Simulation summary

Nb on P's site in MgP2 (space group Pna21) was studied in the study of a defect (r²SCAN, along one configuration coordinate), where its defect emission linewidth (FWHM) at room temperature equals 0.29 eV and its total Huang-Rhys (HR) factor of the defect centre equals 12.8.

V on Ge's site in beta-GeS2 (space group P21/c) was studied in the study of a defect (r²SCAN+rVV10, along one configuration coordinate), where its defect emission linewidth (FWHM) at room temperature equals 0.34 eV and its total Huang-Rhys (HR) factor of the defect centre equals 9.4.